At the DFT (r2SCAN) level, SbP3O9 (Cc, #9) shows a formation enthalpy of -2.10 eV per atom.